Within DD-RSH-CAM, the indium hafnium oxide In2Hf2O7 in C2/m is found to have a calculated band gap of 5.84 eV.
Within MACE-MPA-0 (machine-learned potential), potassium metaaluminate in Pna21 is found to have a formation energy from the elements of -2.70 eV per atom. In experiments on KAlO2 (Pbca), the formation enthalpy is -1141 kJ/mol (298 K).